DFT results

## tetragonal AlBAs2 (P-4m2, No. 115), pressurized to 6 GPa
PBEsol results
lowest q = 0 optical phonon frequency ν_opt (minus sign if imaginary): 105.7 cm-1
mean κ_lat (T = 300 K): 81.24 W m-1 K-1
κ_L perpendicular to c at room temperature: 90.43 W m-1 K-1
c-axis lattice thermal conductivity at room temperature: 62.84 W m-1 K-1
orientation-averaged phonon thermal conductivity at room temperature for isotopically pure material: 82.25 W m-1 K-1

## orthorhombic MoGeSi (Fdd2, No. 43)
PET-OMat-S (machine-learned potential) results
lowest q = 0 optical phonon frequency ν_opt (minus sign if imaginary): 121.0 cm-1